Within HSE06, LiCu2VSe4 (space group P-42m) (temperature: 300) is found to have a lattice part of the thermal conductivity parallel to c at 300 K (Boltzmann transport theory, HSE06 hybrid DFT) of 3.13 W m⁻¹ K⁻¹. Within HSE06, Fe2VAl (space group Fm-3m, no. 225) (temperature: 300) is found to have a lattice part of the thermal conductivity parallel to c at 300 K (Boltzmann transport theory, HSE06 hybrid DFT) of 104.75 W m⁻¹ K⁻¹. Experiment gives it a thermal conductivity of 27 W/(m K) (298 K).